DFT results

| compound | symmetry | system | theory | remark | result |
|---|---|---|---|---|---|
| Zn$_5$Cr$_2$N$_7$ | Cc | - | r²SCAN | - | formation energy -0.26 eV per atom |
| Ni$_2$IrGa | P4/mmm | - | r²SCAN | - | unscreened plasma energy of free electrons 5.20 eV; least unscreened plasma energy over polarisations 5.06 eV; lowest plasmon 18.18 eV; plasmonic quality −ε1/ε2 at 633 nm 0.10; sunlight absorbed by an opaque piece 35 %; daylight through a 10 nm film 20 % |
| Ti$_2$MnCoPt$_2$Ga$_2$ | P-4m2 | - | r²SCAN | - | states at the Fermi level per eV per atom of its element (Ti 3d) 1.03; states at the Fermi level per eV per atom of its element (Mn 3d) 1.52; states at the Fermi level per eV per atom of its element (Co 3d) 0.16; states at the Fermi level per eV per atom of its element (Pt 5d) 0.34; states at the Fermi level per eV per atom of its element (Ga 4s) 0.028; states at the Fermi level per eV per atom of its element (Ga 4p) 0.20 |
| PuF$_3$ | P6$_3$/m | - | r²SCAN | doubtful | density of states within about 0.2 eV of the Fermi level 1.315 states/eV per atom; spin polarisation near the Fermi level 100 % |
| CuZn$_5$ | Cm | - | r²SCAN | - | width of hyperbolic range 0.00 eV; mean interband ε2 from 800 to 2500 nm 13 |
| VFe$_3$Pt$_4$ | Pmma | - | r²SCAN | - | formation energy -0.42 eV per atom |
| Cd$_4$Pd$_2$GaAl | P-6m2 | under biaxial strain of +1.2% in the (0001) plane | GGA-PBEsol | - | density of states within about 0.2 eV of the Fermi level 0.236 states/eV per atom; mean in-plane stress, positive in tension 2.575 GPa |
| Ba$_3$H$_2$As$_4$O$_{14}$ | C2/c | - | r²SCAN | - | elastic constant (C46) 4.3 GPa |
| Sr6Yb2As2Te5 | R-3m | - | r²SCAN+rVV10 | - | bulk modulus 39 GPa |
| MnCo$_2$Ni$_9$ | P4/mmm | - | MEAM (force field) | - | lowest optical phonon at the zone centre (negative if imaginary) 107.2 cm⁻¹ |
| Cd$_3$BeS$_4$ | I-42m | - | r²SCAN | - | electron density of states mass 0.21 m_e; effective density of conduction states at 300 K 2.4e+18 per cm³; distance to the next conduction band 1.57 eV; hole mass 0.87 m_e; hole density of states mass 1.6 m_e; effective density of valence states at 300 K 5.2e+19 per cm³ |
| BaAgAl | P21/c | - | r²SCAN | - | states at the Fermi level per eV per atom of its element (Ba 5d) 0.39; states at the Fermi level per eV per atom of its element (Ag 4d) 0.035; states at the Fermi level per eV per atom of its element (Al 3p) 0.51 |
| Rb$_3$(CO$_3$)F | R-3c | - | r²SCAN | - | electron density of states mass 0.52 m_e; effective density of conduction states at 300 K 9.5e+18 per cm³; distance to the next conduction band 1.53 eV; hole mass 11 m_e; hole density of states mass 8.1 m_e; effective density of valence states at 300 K 5.8e+20 per cm³ |
| PbTi2O6 | C2/m | - | r²SCAN | - | bulk modulus 160 GPa |
| Hf$_3$SnO$_8$ | P2 | substitutional Fe impurity at the Hf site, Wyckoff position 1c at (0.5, 0.5, 0) | r²SCAN with HSE06 band edges | further charges may be stable | transition level above valence band (+2/+1) 0.52 eV; transition level below conduction band (+2/+1) 4.99 eV; transition level above valence band (+1/0) 1.58 eV; transition level below conduction band (+1/0) 3.92 eV; transition level above valence band (0/-1) 1.64 eV; transition level below conduction band (0/-1) 3.87 eV |
| Ac$_2$HgPuO$_8$ | P2/m | - | r²SCAN | - | sizes of spin moments (with spin-orbit coupling, Pu) 0.37 μB |
| C$_{10}$H$_{10}$BrClN$_2$OS | P-1 | - | r²SCAN+rVV10 | - | electrons per atom (filled shells, N 2p) 3.6; band centre from the valence band top (filled shells, N 2p) -6.54 eV; electrons per atom (filled shells, S 3p) 4.4; band centre from the valence band top (filled shells, S 3p) -1.62 eV; electrons per atom (filled shells, Br 4p) 5.0; band centre from the valence band top (filled shells, Br 4p) -2.42 eV |
| WSeS | Pm | - | vdW-DF3-opt2 | - | barrier to sliding 1.87 meV/Å² |
| Pd5Ga2Ge | Pbam | - | r²SCAN | - | reflectance (450 nm) 48 %; reflectance (550 nm) 55 %; reflectance (633 nm) 57 %; reflectance (650 nm) 56 % |
| YFe$_5$ | F-43m | - | r²SCAN | - | electrons per atom (filled shells, Y 4d) 2.6; band centre from the Fermi level (filled shells, Y 4d) -1.98 eV; electrons per atom (filled shells, Fe 3d) 6.7; band centre from the Fermi level (filled shells, Fe 3d) -2.14 eV |
| TlP$_5$ | Pmc2$_1$ | - | r²SCAN with spin–orbit coupling | The undoped crystal's own electrons and holes change the coefficient by 10 μV/K or more up to 10¹⁸ per cm³ at 900 K, and the second set's often at heavier doping and lower temperature too. Those values hang on the gap, and on giving electrons and holes the same relaxation time. r2SCAN usually makes a gap too narrow. HSE06 gives these bands a gap of 1.67 eV | undoped conductivity over relaxation time (a, 900 K) 0.0025 ×10¹⁸ per Ω m s; undoped conductivity over relaxation time (b, 900 K) 0.0024 ×10¹⁸ per Ω m s; undoped conductivity over relaxation time (c, 900 K) 0.0031 ×10¹⁸ per Ω m s |
| marcasite-type FeP$_2$ | Pnnm | vacant Fe site, Δμ at the growth limit of lowest defect ΔH$_f$ | r²SCAN with HSE06 band edges | further charges may be stable | formation energy with Fermi level in mid gap 2.57 eV |
| C$_9$H$_6$AuClN$_3$PS$_3$ | P-1 | - | r²SCAN+rVV10 | - | mean Bader basin volume (Cl) 31.0 Å³ |
| (211) Ti$_6$Al$_2$N surface | I4/mmm | - | r²SCAN | - | surface energy 2.19 J/m² |
| (010) Sr$_2$SiS$_4$ surface | P2$_1$/m | - | r²SCAN | - | surface energy 0.38 J/m² |
| MnGeTeO6 | P-31c | - | r²SCAN+U | - | Curie Weiss temperature -21 K |
| HfP$_2$O$_6$ | Pa-3 | - | r²SCAN | - | electronic permittivity 2.97; lowest optical vibration at Γ 35 cm⁻¹; highest vibration at Γ, with the longitudinal shift 1254 cm⁻¹ |
| CdZrF$_6$ | Fm-3m | - | HSE | - | calculated least direct gap 8.60 eV |
| MoNi2Rh | Pnma | - | r²SCAN | - | mean Bader charge (Mo) 0.90 e; mean Bader charge (Ni) -0.17 e; mean Bader charge (Rh) -0.56 e |
| Ni$_5$Sb$_2$ | P-1 | substitutional Bi impurity at the Sb site (10-fold site), 1 of 8 replaced | r²SCAN+rVV10+SOC | doubtful: it includes the strain energy of another functional's geometry | substitution energy 1.29 eV |
| MgTe | Pmmn | - | r²SCAN+rVV10 | - | mean on site force constant (Mg) 78 N/m; mean on site force constant (Te) 90 N/m |
| SrCuO$_2$(O$_2$) | P-1 | - | r²SCAN | - | mean electron effective mass 2.90 electron masses |